- Cs2B4O5(OH)4·H2O (space group P-1): r2SCAN meta-GGA splitting of the top two valence bands 0.00 eV